DFT (PBEsol) gives NaCl-type HfC (+1% [110] uniaxial strain) a phonon-limited resistivity at 300 K of 14.0 μΩ cm. When unstrained HfC (Fm-3m) is measured, the resistivity is 40 μΩ cm (ceramic).
r2SCAN meta-GGA gives Heusler ScCu₂Ga a phonon-limited resistivity at 300 K of 17.0 μΩ cm.
PBEsol with spin–orbit coupling gives TaRu3 in Pm-3m a phonon-limited resistivity at 300 K of 13.0 μΩ cm.
DFT (PBEsol) gives NbTi3C4 in Pmmm a phonon-limited resistivity at 300 K of 16.0 μΩ cm.
DFT (PBEsol) gives CuHf₃N₄ in Pm3̄m (remark: doubtful: the result may have an error that comes from the set-up or the analysis) a phonon-limited resistivity at 300 K of 13.1 μΩ cm.
DFT (PBEsol) predicts that AuLi in P2₁3 has a phonon-limited resistivity at 300 K of 16.3 μΩ cm.
DFT (PBEsol) gives Ti₂Ru₃Al in P4/mmm a phonon-limited resistivity at 300 K of 9.8 μΩ cm.
r2SCAN meta-GGA predicts that ZrCu₄Zn in F4̄3m has a phonon-limited resistivity at 300 K of 46.0 μΩ cm.